r²SCAN predicts that Ba4GaTaO8 (space group Cmmm) (at 300 K) has a median free path (heat carriers) of 32 nm, a median speed (heat carriers) of 2.4 km/s and a median lifetime (heat carriers) of 12 ps. r²SCAN predicts that B2 ScCo has an interband ε2 (0.5 eV) of 7.9, an interband ε2 (0.75 eV) of 20, an interband ε2 (1 eV) of 30, an interband ε2 (1.25 eV) of 27, an interband ε2 (1.5 eV) of 24 and an interband ε2 (2 eV) of 17. HSE06 gives Rb3HgF6 (space group P21/c) a sizes of the largest moments within atomic spheres (Hg) of 0.36 μB and a sizes of the largest moments within atomic spheres (F) of 0.17 μB. r2SCAN+rVV10 gives Ba6As3O2 (space group I4/mmm) a colour CIELAB (L*) of 54, a colour CIELAB (a*) of -4, a colour CIELAB (b*) of -6 and a colour CIELAB (C*) of 7.